Calculated properties

With r2SCANh, we obtain for BaHg3Ti4O12 (space group Im-3) a calculated E_gap of 2.79 eV. Calculations on BaCa2CoF8 (space group P2/m, No. 10) with r2SCAN+U yield an antiferromagnetic-to-paramagnetic transition temperature of 1.5 K, a T_MFA of 4.4 K and a Weiss constant θ of -4.4 K. With DFT-HSE06, we obtain for YTiS3 (space group Pnma, No. 62) a largest magnitude of the magnetisation integrated over one Ti-centred atomic sphere of 0.79 Bohr magnetons. Calculations on CaFe2Ti2(PO4)6 (space group R3, No. 146) with DFT-r2SCAN yield a saturation magnetization of 0.22 T. With DFT-r2SCAN, we obtain for Mn3CoSi4 (space group R3, No. 146) a bulk modulus of 186 GPa. With DFT-r2SCAN, we obtain for BaPd2Ga2 (space group P21/c, No. 14) a nearest-neighbour Pd–Ga distance of 2.45 Å and a nearest-neighbour Ba–Pd distance of 3.25 Å. Calculations on a Pt2Ge3(100) [Pnma]/AlN(10-10) [P63mc] Schottky contact with r2SCAN+rVV10 with HSE06 band edges (remark: this method failed a lab check: a barrier's change between two metals on one substrate) yield a Schottky barrier to the conduction band of 3.12 eV and a Schottky barrier to the valence band of 2.52 eV. With r2SCAN+rVV10, we obtain for C22H24Cd2N6O14 (space group P-1, No. 2) a ⟨q_Bader⟩(N) of -0.99 e, a ⟨q_Bader⟩(H) of 0.33 e, a ⟨q_Bader⟩(Cd) of 1.39 e, a ⟨q_Bader⟩(C) of 0.58 e and a ⟨q_Bader⟩(O) of -1.25 e. Calculations on Rb2Sc2ZrS6 (space group C2/m) with r2SCAN+rVV10 yield an atomic volume of 25.7 A^3/atom. Calculations on CaLaCu10 (space group Pmmm, No. 47) with DFT-r2SCAN yield a g(EF) of 0.46 per eV per atom. Calculations on Fm-3m TmN(100) on I-42m Cu2HgSiTe4(110) with r2SCAN+rVV10 yield an interfacial work of separation of 0.93 J/m^2, a shortest distance across the interface of 1.88 Å and an interface dipole of -2.20 eV. Calculations on ZrPd7Ge2 (space group I4/mmm) with DFT-r2SCAN yield a g(EF) of 0.22 per eV per atom. With r2SCAN+rVV10, we obtain for SrSnSb (space group Cmcm, No. 63) a g(EF) of 0.60 per eV per atom. With DFT-r2SCAN, we obtain for Mn4Al13Si4 (space group F-43m, No. 216) a Mn 3d partial density of states at the Fermi level per eV per Mn atom of 0.60, an Al 3p partial density of states at the Fermi level per eV per Al atom of 0.11 and a Si 3p partial density of states at the Fermi level per eV per Si atom of 0.093. Calculations on a neutral germanium antisite on the silicon site (Ge_Si) (next to 2 Ge and 2 Si) in SnGeSi4 (space group I-4m2, No. 119) (relative to the pure elements, supercell of 30 atoms) with PET-MAD-S 1.6 (machine-learned potential) yield a formation energy of -0.04 eV. Calculations on hole carriers in ordered WSe0.5S1.5 (space group Pm, No. 6) with r2SCAN with spin–orbit coupling (remark: The undoped crystal's own electrons and holes change the coefficient by 10 μV/K or more up to 10¹⁸ per cm³ at 900 K, and the second set's often at heavier doping and lower temperature too. Those values hang on the gap, and on giving electrons and holes the same relaxation time. r2SCAN usually makes a gap too narrow. HSE06 gives these bands a gap of 1.39 eV) yield a peak τ-scaled power factor σS²/τ at 300 K of 5.2 ×10¹⁰ W/(m K² s), a peak τ-scaled power factor σS²/τ at 600 K of 16 ×10¹⁰ W/(m K² s) and a peak τ-scaled power factor σS²/τ at 900 K of 28 ×10¹⁰ W/(m K² s). Calculations on Nb14RhPd (space group Cmmm, No. 65) with DFT-r2SCAN yield an optical dielectric constant (real part, 633 nm) of -12 and an absorptive part ε2 of the complex permittivity for 633 nm light of 27. With r2SCAN+rVV10, we obtain for ZnGaSi2P4 (space group P1, No. 1) a decomposition energy (negative if stable) of 26 meV/atom. Calculations on Ni8GaAs2 (space group Immm, No. 71) with DFT-r2SCAN yield a Ni 3d partial density of states at the Fermi level per eV per Ni atom of 0.51, a Ga 4s partial density of states at the Fermi level per eV per Ga atom of 0.025, a Ga 4p partial density of states at the Fermi level per eV per Ga atom of 0.22, an As 4s partial density of states at the Fermi level per eV per As atom of 0.041 and an As 4p partial density of states at the Fermi level per eV per As atom of 0.27. Calculations on CoPd3Te8 (space group C2/m) with r2SCAN+rVV10 yield a CIELAB lightness of 86, a CIELAB red-green coordinate a* of 0.00, a b* of 3 and a C* (CIELAB color) of 3. With MACE-MPA-0 (machine-learned potential), we obtain for an antimony atom occupying a lead lattice site (Sb_Pb) (5-fold site) in ordered Cs0.75Na0.25Pb (space group P21/m, No. 11) (1-in-16 replacement) a ΔE_sub of -0.22 eV. With r2SCAN+rVV10, we obtain for Ge5AsTe4 (space group I4/mmm, No. 139) a width of the energy range where the principal components of Re ε differ in sign of 0.09 eV and an absorptive part ε2 of the interband dielectric function averaged from 800 to 2500 nm of 54. With r2SCAN0, we obtain for ordered Hf0.875Zr0.125O2 (space group Fm-3m, No. 225) a magnetization M of 0.00 μB/atom. With DFT-r2SCAN, we obtain for Sc8CSe3S3 (space group R-3m, No. 166) a 3p-projected electron count per S site in the occupied bands of 4.7 and an occupied S 3p band center relative to the Fermi level of -5.64 eV. With DFT-r2SCAN, we obtain for AgCuAlF6 (space group P-31c, No. 163) a band gap pressure coefficient of -54.7 meV/GPa, a calculated V(dE_g/dV) of 2.77 eV, a calculated volume deformation potential of the minimum direct band gap of 2.52 eV, a slope of ln(magnetic moment) vs. ln(volume) of 0.20 and a bulk modulus under hydrostatic loading of 50.6 GPa. Calculations on IrAg (space group Pm-3m) with RPA@PBEsol (remark: doubtful: it includes the strain energy of another functional's geometry) yield a formation energy from the elements of 0.80 eV per atom. Calculations on MnCo7 (space group Fm-3m, No. 225) with WC yield an average DOS within approximately ±0.2 eV of the Fermi level of 1.437 states/eV per atom, a spin polarization near the Fermi level of -18.12 % and a maximum atom-resolved spin moment of 1.951 Bohr magnetons. Calculations on TiPt6Cu5 (space group Cmmm, No. 65) with DFT-r2SCAN yield an atomic volume of 13.7 A^3/atom. Calculations on Ba2Ti4O9F2 (space group C2/m, No. 12) (evaluated at temperature T = 300 K) with DFT-r2SCAN yield a cubic anharmonic force as a percentage of the harmonic force at classical thermal displacements of 14, a percent of heat-carrying phonon scattering due to four-phonon processes of 7 and a coherence contribution to lattice thermal conductivity in percent of 18. With r2SCAN with spin–orbit coupling, we obtain for hole carriers in C10H26IKN2O6 (space group P-1, No. 2) (remark: The holes are so heavy that they may hop rather than move in bands, which the calculation assumes) a Seebeck coefficient (1e+18 cm⁻³ doping, 900 K) of 782 μV K⁻¹, a Seebeck coefficient (1e+19 cm⁻³ doping, 900 K) of 584 μV K⁻¹, a Seebeck coefficient (1e+20 cm⁻³ doping, 900 K) of 385 μV K⁻¹ and a Seebeck coefficient (1e+21 cm⁻³ doping, 900 K) of 180 μV K⁻¹. Calculations on a vacant silicon site (Va_Si) in Li4Ca2MgSi2N6 (space group C2/m, No. 12) (optimal growth conditions for forming the defect) with r2SCAN with HSE06 band edges yield a defect formation energy ΔHD,q (q = +4, EF = EV) of 1.81 eV, a defect formation energy ΔHD,q (q = +2, EF = EV) of 1.17 eV, a defect formation energy ΔHD,q (q = +1, EF = EV) of 2.98 eV, a defect formation energy ΔHD,q (q = -1, EF = EV) of 7.31 eV, a defect formation energy ΔHD,q (q = -2, EF = EV) of 8.74 eV and a defect formation energy ΔHD,q (q = -3, EF = EV) of 10.65 eV. Calculations on V6C2N (space group P-31m) with DFT-r2SCAN yield a main component Vzz of the EFG tensor at N of -0.13 ×10²¹ V/m², an EFG asymmetry parameter η at the N site of 0.00, a modulus of the nitrogen nuclear quadrupole coupling e²Qq/h of 0.063 MHz and a highest ν_NQR(N) of 0.047 MHz.